formula; symmetry; theory; remark; result
HfTaB4; Pmmm; WC; -; volume of the unit cell (Z = 1) 56.47 Å³
V5Cr4Ni; P4/mmm; r2SCAN meta-GGA; -; volume of the unit cell (Z = 1) 126.0 Å³
IrRuTaMg; No. 216; vdW-DF3-opt2; -; "volume of the unit cell 242.4 Å³; number of atoms in the cell 16; volume per atom 15.15 Å³"
WIn3O6; No. 148; r²SCAN+U; -; "volume of the unit cell (hexagonal axes) 759.0 Å³; number of atoms in the cell 60"
BiAgAsI; No. 26; DFT (PBEsol); -; volume of the unit cell (8 atoms) 233.9 Å³
SrMg5Te6; C2/m; DFT (PBEsol); -; "volume of the unit cell 659.5 Å³; number of atoms in the cell 24; volume per atom 27.48 Å³"
Cr5Ba5O14; No. 164; r²SCAN+U; -; "volume of the unit cell 340.6 Å³; number of atoms in the cell 24"
Ti2Pd2GaSb; Ama2; PET-OMat-S+D3(BJ) (machine-learned potential); -; "volume of the unit cell 874.1 Å³; number of atoms in the cell 48; volume per atom 18.21 Å³"
Li4BrCl3; No. 38; DFT (PBEsol); -; "volume of the unit cell 353.1 Å³; number of formula units Z 2"
Ta4CrW3N8; P3m1; PET-OMat-S (machine-learned potential); -; "volume of the unit cell (Z = 1) 167.3 Å³; volume per atom 10.46 Å³"
ZnLiRbS2; No. 119; DFT (PBE); -; "volume of the unit cell 222.7 Å³; number of atoms in the cell 10"
rock-salt InN; Fm-3m; DFT (PBE); -; volume of the unit cell (8 atoms) 104.4 Å³
Pb2Ge2C; No. 8; PET-OMAD-S (machine-learned potential); -; "volume of the unit cell 461.8 Å³; number of atoms in the cell 20; volume per atom 23.09 Å³"
half-Heusler CoVGe; -; PET-OMat-S (machine-learned potential); -; volume of the unit cell (12 atoms) 167.7 Å³
NiCo2MoSi8; No. 160; GFN1-xTB (tight binding); doubtful: it relaxed to a cell whose proportions differ from the given one's by over 8%; "volume of the unit cell (hexagonal axes, 36 atoms) 567.4 Å³; volume per atom 15.76 Å³"
PbPtBr6; C2/c; r²SCAN+rVV10; -; "volume of the unit cell 947.5 Å³; number of formula units Z 4; volume per atom 29.61 Å³"
Ag2Ga; P-62m; r2SCAN meta-GGA; -; "volume of the unit cell (9 atoms) 150.8 Å³; volume per atom 16.76 Å³"
FeSi; No. 221; r2SCAN meta-GGA; -; volume of the unit cell (Z = 1) 20.27 Å³
HfHgNa2F8; No. 82; r2SCAN meta-GGA; -; "volume of the unit cell 319.2 Å³; number of formula units Z 2"
Sn2GaV2; No. 64; DFT (PBE); -; "volume of the unit cell (Z = 8) 717.2 Å³; volume per atom 17.93 Å³"
CoWP8; No. 163; r2SCAN meta-GGA; -; "volume of the unit cell 289.6 Å³; number of atoms in the cell 20"
InMg2CuTe4; No. 121; r²SCAN+rVV10; -; "volume of the unit cell (16 atoms) 505.4 Å³; volume per atom 31.59 Å³"
CaC2-type BaO2; -; DFT-LDA; -; "volume of the unit cell 94.25 Å³; number of formula units Z 2; volume per atom 15.71 Å³"
Zr2MnIn; Pmma; r2SCAN meta-GGA; -; volume of the unit cell (Z = 2) 165.4 Å³
Zr2NbMoC4; R3m; PET-OMat-S (machine-learned potential); -; "volume of the unit cell (hexagonal axes) 285.4 Å³; number of formula units Z 3"
InPd14Mg; No. 123; r2SCAN meta-GGA; -; "volume of the unit cell (Z = 1) 243.7 Å³; volume per atom 15.23 Å³"
SnSi2Ge3; No. 119; PET-OMat-S (machine-learned potential); -; "volume of the unit cell 292.6 Å³; number of atoms in the cell 12; volume per atom 24.38 Å³"
In3MnY3Ge2; No. 189; r2SCAN meta-GGA; -; volume of the unit cell (9 atoms) 201.2 Å³
PdTlKClBr3; No. 6; rev-vdW-DF2; -; volume of the unit cell (7 atoms) 230.6 Å³
FeSi2S5; No. 20; r2SCAN meta-GGA; -; "volume of the unit cell (Z = 4) 683.2 Å³; volume per atom 21.35 Å³"
Cu4Ag2Pt; No. 139; rMS-RPBEl; -; volume of the unit cell (Z = 2) 210.8 Å³
NiIrRu2; No. 10; PET-OMat-S (machine-learned potential); -; volume of the unit cell (Z = 1) 53.45 Å³